Calculated properties

Au3Pd4Hf in I4/mmm, No. 139 / r2SCAN / cell volume (Z = 2) 262.2 Å³